Simulation summary

Formula	Space group	Case	Method	Remark	Result	measured
PtSiS	P213	-	r²SCAN	-	first-neighbor distance r(Si–S) 2.21 Å; first-neighbor distance r(Pt–Si) 2.39 Å	-
β-tellurium(VI) oxide	-	C-for-O substitution, in equilibrium with the phases into which the crystal would decompose	r2SCAN with HSE06 band edges	further charges may be stable	formation energy with the Fermi level at midgap 4.68 eV	-
YPd$_{4}$Ge	Pmma, no. 51	-	r²SCAN	-	CIELAB lightness 80; CIELAB red-green coordinate a* 1; b* 0.00; CIELAB chroma C* 1	-
AlN (aluminium nitride)	F$\bar{4}$3m, no. 216	-	GGA-PBEsol	-	shear modulus (VRH average) 119.5 GPa; Hill-averaged Young's modulus 299.5 GPa; elastic stiffness coefficient c$_{11}$ 287.9 GPa; elastic stiffness coefficient c$_{12}$ 158.9 GPa; elastic stiffness coefficient c$_{44}$ 180.5 GPa; Voigt-Reuss-Hill Poisson ratio ν$_{VRH}$ 0.253	AlN (P63mc): shear modulus = 128 GPa (isotropic average), Poisson's ratio = 0.25 (ceramic, 298 K); AlN (hexagonal, P63mc): Young's modulus = 350 GPa (ceramic)
Cs$_{2}$Ag$_{2}$CdCl$_{6}$	R$\bar{3}$m, no. 166	-	r2SCAN+rVV10	-	mean Bader atomic volume of cesium 39.8 Å³; mean Bader atomic volume of silver 22.2 Å³; mean Bader atomic volume of cadmium 15.6 Å³; mean Bader atomic volume of chlorine 31.7 Å³	-
orthorhombic NiGe (101)/SnSe (100) (Pnma) interface	-	-	r2SCAN+rVV10	this method failed a lab check: work of separation	work per unit area to separate the interface into two free surfaces 1.06 J/m²	-
Ba$_{2}$Pd$_{6}$ZnP	R$\bar{3}$m, no. 166	-	r²SCAN	-	theoretical band gap 0.00 eV	-
Y$_{3}$AuC$_{2}$	P6$_{3}$/mmc, no. 194	-	r²SCAN	-	CIELAB lightness 81; CIELAB red-green coordinate a* 0.00; b* 2; CIELAB chroma C* 2	-
Pd2In3Bi	Fmm2	-	HSE	-	atomic volume 21.3 Å³ per atom	-
ordered GaTeBr$_{0.5}$I$_{0.5}$	Cm, no. 8	on the lattice of Al2Te2BrI	HSE06+D3	-	lowest zone-center optical phonon frequency (negative if imaginary) 27.62 cm⁻¹	-
NbP2Se8	P-4n2	-	r2SCAN+rVV10	-	shear modulus μ 5.3 GPa; Young's modulus 14.4 GPa; Poisson ratio (ν) 0.35; density 4.23 g cm⁻³; bulk modulus 15.2 GPa; elastic anisotropy index Aᵁ 7.0	-
Pd$_{3}$Pt$_{2}$In$_{2}$	C2/m, no. 12	-	r²SCAN	-	unscreened Drude plasma frequency ħω_p 5.35 eV; lowest bare plasma energy over all polarisations 4.57 eV; Q$_{LSP}$ (−ε′/ε″) at 633 nm 0.46; percentage of solar radiation absorbed by an opaque slab 35 %; daylight transmittance of a 10 nm film 29 %; hyperbolic bandwidth 0.00 eV	-
Na$_{4}$Si$_{3}$B$_{3}$O$_{12}$Br	P$\bar{4}$3n, no. 218	(110) surface plane	r2SCAN+rVV10	a learned potential puts a cut that couldn't be used 0.54 J/m² lower	surface ionization energy (IE) calculated with a semilocal XC functional 7.91 eV; surface electron affinity E$_{ea}$ calculated with a semilocal XC functional 2.06 eV	-
melt-quenched amorphous cobalt-tungsten-boron (69 at.% Co, 12 at.% W and 19 at.% B)	-	-	r²SCAN	a learned potential made the glass	density 10.333 g cm⁻³; average coordination number Z 12.09; bond length (mean) 2.450 Å; ΔE$_{f}$ 0.092 eV atom⁻¹	-
BaSrMgAs$_{2}$	Cmc2$_{1}$, no. 36	at 300 K	r2SCAN+rVV10	-	size of cubic forces relative to harmonic forces in per cent for classical thermal motion 18; four-phonon share of heat-carrying phonon scattering in per cent 5; off-diagonal contribution to lattice thermal conductivity in percent 4	-
Na$_{2}$TlBiI$_{6}$	R3, no. 146	neutral I vacancy (site 1 of 2), 30-atom cell, from the pure elements	LDA	doubtful: it includes the strain energy of another functional's geometry	formation enthalpy 2.51 eV	-
PrBi (praseodymium monobismuthide)	P4/mmm, no. 123	-	r2SCAN+rVV10	-	mean Bader atomic volume of praseodymium 24.2 Å³; mean Bader atomic volume of bismuth 37.7 Å³	-
SnBS$_{3}$	P2$_{1}$/c, no. 14	-	HSE	-	theoretical bandgap in the monolayer limit 2.86 eV	-
glassy silicon-arsenic-antimony-selenium (12 at.% Si, 17 at.% As, 27 at.% Sb and 44 at.% Se)	-	-	r2SCAN+rVV10	a learned potential made the glass; this method failed its lab check; its conductivities tend to be low	thermal conductivity at 100 K from Allen-Feldman theory 0.127 W m-1 K-1; thermal conductivity at 150 K from Allen-Feldman theory 0.134 W m-1 K-1; thermal conductivity at 200 K from Allen-Feldman theory 0.138 W m-1 K-1; thermal conductivity at 250 K from Allen-Feldman theory 0.139 W m-1 K-1; thermal conductivity at 400 K from Allen-Feldman theory 0.141 W m-1 K-1; thermal conductivity at 500 K from Allen-Feldman theory 0.142 W m-1 K-1	-
Tb$_{2}$HfS$_{5}$	Pnma, no. 62	-	r²SCAN	4f levels left out	slope of E$_{g}$ versus pressure -17.7 meV/GPa; theoretical hydrostatic deformation potential of the gap (dE_g/dlnV) 1.63 eV; theoretical slope of the minimum direct gap vs. ln(V/V$_{0}$) 1.63 eV; bulk modulus 92.1 GPa	-
SrIrGe2	R-3m	-	HSE	-	average DOS within approximately ±0.2 eV of the Fermi level 0.508 states/eV per atom; average Fermi velocity 4.925 10⁵ m/s	-
YZr2Pt2AuSb4	Cc	-	r2SCAN with independent particles and HSE06's gap, at long wavelengths	-	static birefringence Δn (IPA) 0.114; n(0) (IPA) 4.90	-
K$_{2}$Sr$_{3}$Mn$_{2}$(P$_{2}$O$_{7}$)$_{3}$	P2$_{1}$, no. 4	-	HSE	-	max. abs. magnetic moment per Mn atom (within atomic spheres) 4.18 μ_B	-
GdIrGa$_{5}$	P4/mmm, no. 123	-	r²SCAN	-	atomic volume 18.3 Å³ per atom	-